First-principles data

| Crystal | Space group | Functional | Remark | Result |
|---|---|---|---|---|
| Na7Al(CO3)2(HCO3)2F4 | P-1 | r2SCAN meta-GGA | - | bulk modulus B_0 54 GPa |
| amorphous Si67N17H16 at 2.361 g/cm³ | - | r2SCAN+rVV10 | a learned potential made the glass | Young's modulus of elasticity 117.734 GPa; CN_avg 3.796; bond length (mean) 2.155 Å; formation energy -0.118 eV atom⁻¹; pressure P 1.343 GPa |
| HgRb2TeS | P2_1/m | r2SCAN+rVV10 | - | per-atom electron population of the occupied Rb(4p) states 6.0; mean energy of the filled rubidium 4p states measured from the valence band edge -10.73 eV; per-atom electron population of the occupied Hg(5d) states 9.9; mean energy of the filled mercury 5d states measured from the valence band edge -6.76 eV; per-atom electron population of the occupied Te(5s) states 1.9; mean energy of the filled tellurium 5s states measured from the valence band edge -10.51 eV |
| In4AuSr | Pmma | r2SCAN meta-GGA | - | principal EFG component V_zz at the Sr site 2.74 ×10²¹ V/m²; EFG asymmetry parameter η at the Sr site 0.86; size of the Sr NMR quadrupolar coupling C_Q 20.2 MHz; maximum strontium nuclear quadrupole resonance (NQR) frequency 3.16 MHz |
| Cs2TeO2F4 | I4/mmm | HSE06 hybrid DFT | - | calculated smallest valence-to-conduction band gap at the same k-point 5.312 eV |
| ordered TaGa1.5Al1.5 | P-4m2 | r2SCAN meta-GGA | metallic, and in good metals electrons carry most of the heat | K/G 1.35; longitudinal wave speed c_L 5.77 km s⁻¹; transverse elastic wave velocity v_t 3.52 km s⁻¹; mean acoustic wave velocity 3.89 km s⁻¹; Debye temperature (Θ_D) 463 K; glass limit of κ_lat 1.1 W/m-K |
| Sr6HfO8 | Fm-3m | DD-RSH-CAM with spin-orbit coupling | - | calculated energy band gap 6.74 eV |
| HgCd3S2Te2 | R3m | r2SCAN+rVV10 | - | volume per atom 29.7 Å3/atom |